First-principles data

Task: estimate the AM05 result for cubic KAg₂Sb (space group No. 225).
Answer: cell volume V 365.2 Å³ and number of atoms in the cell 16

Q: What does DFT (PBEsol) give for rhombohedral Cr₂Hf₂C₃ (space group No. 160)?
A: The cell volume V (hexagonal axes, Z = 3) is 235.2 Å³.

Q: What does HISS give for tetragonal Ga₅PAs₄ (space group No. 82)?
A: The cell volume V is 438.3 Å³ and the number of formula units Z is 2.

Q: What does HSE06 hybrid DFT give for tetragonal Tl₂VSCl₅ (space group No. 107)?
A: The cell volume V (Z = 2) is 480.9 Å³ and the volume per atom is 26.71 Å³.

Task: estimate the PET-OMat-S (machine-learned potential) result for orthorhombic TaVIr₁₀ (space group No. 44).
Answer: cell volume V 351.1 Å³ and number of atoms in the cell 24

Task: estimate the r2SCAN meta-GGA result for Ba9Sc2Si6O24 (space group R-3).
Answer: cell volume V (hexagonal axes) 1859 Å³ and number of formula units Z 3

Q: What does MACE-MPA-0 (machine-learned potential) give for Hf2AlN (space group R3m)?
A: The cell volume V (hexagonal axes) is 188.9 Å³, the number of atoms in the cell is 12 and the volume per atom is 15.74 Å³.

Q: What does PET-OMAD-S (machine-learned potential) give for cubic copper(II) selenide (space group No. 225)?
A: The cell volume V is 128.2 Å³ and the number of atoms in the cell is 8.

Task: estimate the DFT-LDA result for WC-type molybdenum phosphide.
Answer: cell volume V 27.82 Å³ and number of formula units Z 1

Task: estimate the DFT (PBEsol) result for trigonal InGa₃P₂As₂ (space group No. 156).
Answer: cell volume V 181.4 Å³ and number of atoms in the cell 8

Q: What does r2SCAN meta-GGA give for orthorhombic Ca₂BiInS₅ (space group No. 36)?
A: The cell volume V (36 atoms) is 851.3 Å³.

Q: What does DFT (PBE) give for orthorhombic GeHfCSn (space group No. 25)?
A: The cell volume V (Z = 1) is 84.52 Å³.